compound & symmetry & theory & remark & result \\
\hline
BiPaO₄ & I4₁/amd, #141 & r²SCAN+rVV10 & - & unit cell volume (24 atoms) 325.2 Å³; volume per atom 13.55 Å³ \\
LiC & Immm, #71 & r²SCAN+D3(BJ) & - & unit cell volume (8 atoms) 90.99 Å³; volume per atom 11.37 Å³ \\
HfRu₃B & Pm3̄m, #221 & LDA & - & unit cell volume 66.33 Å³; number of formula units Z 1 \\
Pd₂Sb & Cmc2₁, #36 & MACE-MPA-0 (machine-learned potential) & - & unit cell volume 434.0 Å³; number of formula units Z 8 \\
InGaSeTe & Cm, #8 & MACE-MPA-0 (machine-learned potential) & - & unit cell volume 629.9 Å³; number of formula units Z 6 \\
Ca₂₆ZrC₂₇Se₉ & P6̄m2, #187 & B3LYP & - & unit cell volume 1220 Å³; number of atoms in the cell 63 \\
Ba₃Th₃Sb₂As₄ & P3̄m1, #164 & r²SCAN+rVV10 & - & unit cell volume (Z = 1) 401.6 Å³ \\
FeVO₄ & F222, #22 & PBE & - & unit cell volume (Z = 4) 266.3 Å³ \\
delta-WN & P-6m2 & rSCAN & - & unit cell volume (2 atoms) 20.29 Å³ \\
Fe2AuNi4 & Imm2 & EAM (force field) & - & unit cell volume (Z = 2) 168.2 Å³ \\
YZn2Ga & Amm2 & r²SCAN+SOC & - & unit cell volume 290.9 Å³; number of atoms in the cell 16 \\
Y₂Sc₂Ge₂N & I4/mmm, #139 & PBEsol & - & unit cell volume (Z = 2) 271.7 Å³ \\
Sr3Np2PuN6 & C2/m & r2SCAN & - & unit cell volume 396.5 Å³; number of formula units Z 2; volume per atom 16.52 Å³ \\
calcite-type InBO3 & R-3c & PBE & - & unit cell volume (hexagonal axes, Z = 6) 329.3 Å³ \\
Ga3AlN4 & R3m & optPBE-vdW & - & unit cell volume (hexagonal axes) 277.3 Å³; number of formula units Z 3; volume per atom 11.55 Å³ \\
Ag3Pd2Sn & C2 & HSE06 & - & unit cell volume (Z = 2) 206.6 Å³; volume per atom 17.22 Å³ \\
ZnMnTe₂ & Cm, #8 & PBEsol & - & unit cell volume (8 atoms) 227.3 Å³ \\
Fe2Co3Pt & P4mm & GAM & - & unit cell volume (Z = 1) 74.73 Å³; volume per atom 12.46 Å³ \\
InAlBi₂ & I4̄2d, #122 & r2SCAN & - & unit cell volume (16 atoms) 563.5 Å³ \\
Ag2MgO2 & P21212 & r2SCAN & - & unit cell volume 570.0 Å³; number of formula units Z 8 \\
TeSeO₄ & Cc, #9 & r²SCAN+rVV10 & - & unit cell volume 363.8 Å³; number of formula units Z 4 \\
TlAlSi2Te5 & P1 & r²SCAN+rVV10 & - & unit cell volume (9 atoms) 297.1 Å³ \\
Ba2Mg4Cu2ZnCd & P4mm & HSE06 & - & unit cell volume 529.6 Å³; number of formula units Z 2; volume per atom 26.48 Å³ \\
Ac2OH4 & R-3m & PBEsol & - & unit cell volume (hexagonal axes) 283.0 Å³; number of atoms in the cell 21 \\
CaRhTeO₆ & P312, #149 & r2SCAN & - & unit cell volume (Z = 1) 116.6 Å³ \\
stannite Ag₂CdSnS₄ & - & LDA & - & unit cell volume 373.0 Å³; number of atoms in the cell 16 \\
RbCo₂P₂ & I4/mmm, #139 & SevenNet-0 (machine-learned potential) & - & unit cell volume (10 atoms) 191.9 Å³ \\
Au₃Cu & R3̄m, #166 & r2SCAN & - & unit cell volume (hexagonal axes) 194.9 Å³; number of formula units Z 3 \\
In4NP2Sb & P-4m2 & PET-OMAD-S (machine-learned potential) & - & unit cell volume (Z = 1) 195.1 Å³ \\
Ta2SiGe3 & Amm2 & HSE06 & - & unit cell volume 187.7 Å³; number of formula units Z 2 \\
ZrWSi₄ & F222, #22 & PBEsol & - & unit cell volume (Z = 4) 352.9 Å³; volume per atom 14.70 Å³ \\
SnSi₃C₂Ge₂ & Pmm2, #25 & MACE-MPA-0 (machine-learned potential) & doubtful: it relaxed to a cell whose proportions differ from the given one's by over 8% & unit cell volume 132.5 Å³; number of atoms in the cell 8 \\